Calculated properties

* ScMg3Ni4 (P4/mmm): r²SCAN Sc-3d N(EF) per eV per Sc atom 0.46, Ni-3d N(EF) per eV per Ni atom 0.38
* Ti2CrNiIr2Al2 (P-4m2): r²SCAN Ti-3d N(EF) per eV per Ti atom 0.43, Cr-3d N(EF) per eV per Cr atom 0.89, Ni-3d N(EF) per eV per Ni atom 1.12, Ir-5d N(EF) per eV per Ir atom 0.28, Al-3p N(EF) per eV per Al atom 0.11
* Sc2CBi (R-3m): r²SCAN Sc-3d N(EF) per eV per Sc atom 0.41, C-2p N(EF) per eV per C atom 0.015, Bi-6s N(EF) per eV per Bi atom 0.011, Bi-6p N(EF) per eV per Bi atom 0.23
* Sc4Sb3 (I-43d): r²SCAN Sc-3d N(EF) per eV per Sc atom 0.49, Sb-5s N(EF) per eV per Sb atom 0.003, Sb-5p N(EF) per eV per Sb atom 0.062
* SrMnGa2Ge (P4/mmm): r²SCAN Sr-4d N(EF) per eV per Sr atom 0.38, Mn-3d N(EF) per eV per Mn atom 0.38, Ga-4s N(EF) per eV per Ga atom 0.029, Ga-4p N(EF) per eV per Ga atom 0.18, Ge-4s N(EF) per eV per Ge atom 0.015, Ge-4p N(EF) per eV per Ge atom 0.36
* Y2Fe (C2/m): r²SCAN Y-4d N(EF) per eV per Y atom 0.67, Fe-3d N(EF) per eV per Fe atom 0.48
* Zr5NbZn4 (P4/mmm): r²SCAN Zr-4d N(EF) per eV per Zr atom 0.77, Nb-4d N(EF) per eV per Nb atom 1.38, Zn-3d N(EF) per eV per Zn atom 0.012
* Mg2Pd3Sn3 (P63/mcm): r²SCAN Pd-4d N(EF) per eV per Pd atom 0.18, Sn-5s N(EF) per eV per Sn atom 0.14, Sn-5p N(EF) per eV per Sn atom 0.44
* Co2FeGa (P4/mmm): r²SCAN Co-3d N(EF) per eV per Co atom 0.28, Fe-3d N(EF) per eV per Fe atom 0.10, Ga-4s N(EF) per eV per Ga atom 0.022, Ga-4p N(EF) per eV per Ga atom 0.12
* Sc2Ag12Al7 (P-3): r²SCAN Sc-3d N(EF) per eV per Sc atom 0.93, Ag-4d N(EF) per eV per Ag atom 0.065, Al-3p N(EF) per eV per Al atom 0.46
* Ca8Rh3Au2 (Cmmm): r²SCAN Ca-3d N(EF) per eV per Ca atom 0.23, Rh-4d N(EF) per eV per Rh atom 0.19, Au-5d N(EF) per eV per Au atom 0.010
* In2Ga9Al (P4/mmm): r²SCAN In-5s N(EF) per eV per In atom 0.12, In-5p N(EF) per eV per In atom 0.30, Ga-4s N(EF) per eV per Ga atom 0.10, Ga-4p N(EF) per eV per Ga atom 0.31, Al-3p N(EF) per eV per Al atom 0.18
* SrLaSeS (R3m): r2SCAN+rVV10 Sr-4d N(EF) per eV per Sr atom 0.32, La-5d N(EF) per eV per La atom 1.02, La-4f N(EF) per eV per La atom 0.16, Se-4p N(EF) per eV per Se atom 0.066, S-3p N(EF) per eV per S atom 0.059
* Zr6B2CS3 (C2/m): r²SCAN Zr-4d N(EF) per eV per Zr atom 0.54, B-2p N(EF) per eV per B atom 0.14, C-2p N(EF) per eV per C atom 0.071, S-3p N(EF) per eV per S atom 0.10
* La6AsP2S3 (C2/m): r2SCAN+rVV10 La-5d N(EF) per eV per La atom 0.53, La-4f N(EF) per eV per La atom 0.093, As-4s N(EF) per eV per As atom 0.001, As-4p N(EF) per eV per As atom 0.078, P-3p N(EF) per eV per P atom 0.063, S-3p N(EF) per eV per S atom 0.052
* Ba2CaAlGe2 (Ibam): r²SCAN Ba-5d N(EF) per eV per Ba atom 0.82, Ca-3d N(EF) per eV per Ca atom 0.30, Al-3p N(EF) per eV per Al atom 0.15, Ge-4s N(EF) per eV per Ge atom 0.016, Ge-4p N(EF) per eV per Ge atom 0.10
* CoNb3S6 (P6322): r²SCAN Co-3d N(EF) per eV per Co atom 0.38, Nb-4d N(EF) per eV per Nb atom 0.78, S-3p N(EF) per eV per S atom 0.13
* VW4Mo2 (P-1): r²SCAN V-3d N(EF) per eV per V atom 0.49, W-5d N(EF) per eV per W atom 0.29, Mo-4d N(EF) per eV per Mo atom 0.35
* Ba2Pd6GaAl (R-3m): r²SCAN Ba-5d N(EF) per eV per Ba atom 0.086, Pd-4d N(EF) per eV per Pd atom 0.061, Ga-4s N(EF) per eV per Ga atom 0.002, Ga-4p N(EF) per eV per Ga atom 0.037, Al-3p N(EF) per eV per Al atom 0.17
* Ba2Pt2Al (R-3m): r2SCAN+rVV10 Ba-5d N(EF) per eV per Ba atom 0.62, Pt-5d N(EF) per eV per Pt atom 0.15, Al-3p N(EF) per eV per Al atom 0.54
* V2Mn (I4/mmm): r²SCAN V-3d N(EF) per eV per V atom 0.47, Mn-3d N(EF) per eV per Mn atom 0.25
* RuRhPt (I4mm): r²SCAN Ru-4d N(EF) per eV per Ru atom 1.05, Rh-4d N(EF) per eV per Rh atom 0.80, Pt-5d N(EF) per eV per Pt atom 0.54
* SrPdIn6 (P4/mmm): r²SCAN Sr-4d N(EF) per eV per Sr atom 0.28, Pd-4d N(EF) per eV per Pd atom 0.13, In-5s N(EF) per eV per In atom 0.064, In-5p N(EF) per eV per In atom 0.27
* FeZn2 (Cmcm): r²SCAN Fe-3d N(EF) per eV per Fe atom 0.45, Zn-3d N(EF) per eV per Zn atom 0.007
* ZrTaRh2 (Amm2): r²SCAN Zr-4d N(EF) per eV per Zr atom 0.79, Ta-5d N(EF) per eV per Ta atom 0.94, Rh-4d N(EF) per eV per Rh atom 0.33
* Ca2PdP3 (P21/c): r²SCAN Ca-3d N(EF) per eV per Ca atom 0.20, Pd-4d N(EF) per eV per Pd atom 0.31, P-3p N(EF) per eV per P atom 0.40
* Sc4AuSiN (Cmcm): r²SCAN Sc-3d N(EF) per eV per Sc atom 0.57, Au-5d N(EF) per eV per Au atom 0.061, Si-3p N(EF) per eV per Si atom 0.13, N-2p N(EF) per eV per N atom 0.028
* Zr10CrSb5 (I422): r²SCAN Zr-4d N(EF) per eV per Zr atom 0.87, Cr-3d N(EF) per eV per Cr atom 0.74, Sb-5s N(EF) per eV per Sb atom 0.012, Sb-5p N(EF) per eV per Sb atom 0.096
* ScHfFe2Al4 (Pm): r²SCAN Sc-3d N(EF) per eV per Sc atom 0.59, Hf-5d N(EF) per eV per Hf atom 0.59, Fe-3d N(EF) per eV per Fe atom 0.84, Al-3p N(EF) per eV per Al atom 0.21
* Ni5GaB2 (Immm): r²SCAN Ni-3d N(EF) per eV per Ni atom 0.44, Ga-4s N(EF) per eV per Ga atom 0.046, Ga-4p N(EF) per eV per Ga atom 0.34, B-2p N(EF) per eV per B atom 0.23
* Hf2Zr4Ti (C2/m): r²SCAN Hf-5d N(EF) per eV per Hf atom 1.11, Zr-4d N(EF) per eV per Zr atom 1.12, Ti-3d N(EF) per eV per Ti atom 1.42
* LaRhSn (P-62m): r²SCAN La-5d N(EF) per eV per La atom 0.86, La-4f N(EF) per eV per La atom 0.12, Rh-4d N(EF) per eV per Rh atom 0.60, Sn-5s N(EF) per eV per Sn atom 0.024, Sn-5p N(EF) per eV per Sn atom 0.72